Simulation summary

When Ti<sub>4</sub>UN<sub>4</sub> in I4/m, No. 87 is calculated with r2SCAN, the net moment is 0.00 μB per formula unit. We ran r2SCAN on pyrochlore Sc2Si2O7 in Fd-3m and found that its net moment per formula unit is 0.00 μB. We ran r2SCAN on Fe<sub>2</sub>OsC<sub>6</sub>N<sub>6</sub> in P-31m, No. 162 and found that its magnetic moment is 0.00 μB per formula unit. When PtRhSe2ICl in P-1 is calculated with rev-vdW-DF2, the net moment is 0.00 μB per formula unit. We ran r2SCAN on GaNiSi in F-43m, No. 216 and found that its net magnetic moment per formula unit is 0.00 μB. When Th<sub>2</sub>B<sub>3</sub>S<sub>2</sub> in I4/mmm, No. 139 is calculated with r2SCAN, the total magnetic moment is 0.00 μB/formula unit. When Fe<sub>2</sub>LuSi<sub>2</sub> in Pbcm, No. 57 is calculated with r2SCAN, the net moment is 0.00 μB per formula unit. We ran r²SCAN+U+rVV10 on CoMoI6 in P1 and found that its net moment is 5.00 μB/formula unit.